With r2SCAN+rVV10, we obtain for C10H12O4 in P-1, No. 2 an average Bader volume of C of 9.4 Å3, an average Bader volume of H of 6.0 Å3 and an average Bader volume of O of 15.7 Å3.

With r2SCAN, we obtain for RhLaTeO6 in P-31c, No. 163 a highest LO frequency of the IR-active modes of 698 cm-1.